Computed values

Q: What does r²SCAN+rVV10 give for CuIn3Se5 in P1?
A: The cell volume is 240.0 Å³, the number of formula units Z is 1 and the volume per atom is 26.67 Å³.

Q: What does PBE give for WMoGeSi3 in P4mm?
A: The cell volume is 84.50 Å³ and the number of formula units Z is 1.

Q: What does PBEsol give for Li$_4$CaSe$_2$I$_2$ in P4/mmm?
A: The cell volume is 234.5 Å³ and the number of atoms in the cell is 9.

Task: estimate the r²SCAN+rVV10 result for La$_2$GeSb$_4$ in P-4m2.
Answer: cell volume (Z = 1) 211.0 Å³ and volume per atom 30.15 Å³

Q: What does PET-OMat-S (machine-learned potential) give for MnNiV$_2$O$_7$ in C2 (remark: not the ground state)?
A: The cell volume (Z = 2) is 280.5 Å³.

Q: What does revPBE give for B2 LaMg in Pm-3m?
A: The cell volume (2 atoms) is 64.20 Å³.

Q: What does SevenNet-0 (machine-learned potential) give for monoclinic HfO2 in P21/c?
A: The cell volume (12 atoms) is 139.6 Å³.

Task: estimate the PBEsol result for Hg$_2$Zn$_3$Se$_3$Te$_2$ in Cm.
Answer: cell volume 539.3 Å³ and number of atoms in the cell 20